Calculated properties

Crystal  Method  Remark  Result
Ga₀.₄₃₇₅In₀.₅₆₂₅As/InP₀.₇₅As₀.₂₅ on InP(001)  HSE06 + SOC  -  barrier height for electrons going from Ga0.4375In0.5625As to InP0.75As0.25 0.211 eV; barrier height for holes going from Ga0.4375In0.5625As to InP0.75As0.25 0.281 eV; computed band gap Eg of Ga0.4375In0.5625As 0.601 eV; computed band gap Eg of InP0.75As0.25 1.09 eV
Ga₀.₈₁₂₅Al₀.₁₈₇₅N/Ga₀.₁₈₇₅Al₀.₈₁₂₅N on GaN(0001)  HSE06 + SOC  -  barrier height for electrons going from Ga0.8125Al0.1875N to Ga0.1875Al0.8125N 0.802 eV; computed band gap Eg of Ga0.8125Al0.1875N 3.572 eV; computed band gap Eg of Ga0.1875Al0.8125N 4.669 eV
AlAs/In₀.₄₃₇₅Al₀.₅₆₂₅As₀.₃₇₅P₀.₆₂₅ on GaAs(001)  HSE06 + SOC  -  barrier height for electrons going from AlAs to In₀.₄₃₇₅Al₀.₅₆₂₅As₀.₃₇₅P₀.₆₂₅ 0.082 eV; barrier height for holes going from AlAs to In₀.₄₃₇₅Al₀.₅₆₂₅As₀.₃₇₅P₀.₆₂₅ -0.035 eV; computed band gap Eg of AlAs 1.971 eV; computed band gap Eg of In₀.₄₃₇₅Al₀.₅₆₂₅As₀.₃₇₅P₀.₆₂₅ 2.019 eV
In0.25Al0.1875Ga0.5625As/Al0.25Ga0.75As on GaAs(001)  HSE06 + SOC  -  barrier height for electrons going from In₀.₂₅Al₀.₁₈₇₅Ga₀.₅₆₂₅As to Al₀.₂₅Ga₀.₇₅As 0.217 eV; barrier height for holes going from In₀.₂₅Al₀.₁₈₇₅Ga₀.₅₆₂₅As to Al₀.₂₅Ga₀.₇₅As 0.142 eV; computed band gap Eg of In₀.₂₅Al₀.₁₈₇₅Ga₀.₅₆₂₅As 1.26 eV; computed band gap Eg of Al₀.₂₅Ga₀.₇₅As 1.62 eV
Ga₀.₃₁₂₅In₀.₆₈₇₅Sb/InSb on InP₀.₁₂₅Sb₀.₈₇₅(001)  HSE06 + SOC  a layer has next to no gap  barrier height for electrons going from Ga0.3125In0.6875Sb to InSb 0.094 eV; barrier height for holes going from Ga0.3125In0.6875Sb to InSb -0.010 eV; computed band gap Eg of Ga0.3125In0.6875Sb 0.015 eV; computed band gap Eg of InSb 0.100 eV
InP₀.₄₃₇₅As₀.₅₆₂₅/Ga₀.₂₅In₀.₇₅As on In₀.₆₈₇₅Ga₀.₃₁₂₅As(110)  HSE06 + SOC  -  barrier height for electrons going from InP0.4375As0.5625 to Ga0.25In0.75As -0.178 eV; barrier height for holes going from InP0.4375As0.5625 to Ga0.25In0.75As -0.153 eV; computed band gap Eg of InP0.4375As0.5625 0.769 eV; computed band gap Eg of Ga0.25In0.75As 0.439 eV
In₀.₆₂₅Al₀.₁₈₇₅Ga₀.₁₈₇₅As/AlSb₀.₄₃₇₅As₀.₅₆₂₅ on InP(001)  HSE06 + SOC  -  barrier height for electrons going from In0.625Al0.1875Ga0.1875As to AlSb0.4375As0.5625 0.704 eV; barrier height for holes going from In0.625Al0.1875Ga0.1875As to AlSb0.4375As0.5625 -0.00749 eV; computed band gap Eg of In₀.₆₂₅Al₀.₁₈₇₅Ga₀.₁₈₇₅As 0.856 eV; computed band gap Eg of AlSb0.4375As0.5625 1.55 eV
β-In0.5Al0.5GaO3/β-Ga1.5In0.5O3 on β-In0.5Al0.5GaO3(2̄01)  a dielectric-dependent hybrid + SOC  -  barrier height for electrons going from β-In0.5Al0.5GaO3 to β-Ga1.5In0.5O3 -0.265 eV; computed band gap Eg of β-In0.5Al0.5GaO3 4.69 eV; computed band gap Eg of β-Ga1.5In0.5O3 4.51 eV
β-Al0.25Ga1.75O3/β-AlIn0.5Ga0.5O3 on β-Al0.25Ga1.75O3(010)  a dielectric-dependent hybrid + SOC  -  barrier height for electrons going from β-Al₀.₂₅Ga₁.₇₅O₃ to β-AlIn₀.₅Ga₀.₅O₃ -0.236 eV; computed band gap Eg of β-Al₀.₂₅Ga₁.₇₅O₃ 5.310 eV; computed band gap Eg of β-AlIn₀.₅Ga₀.₅O₃ 5.156 eV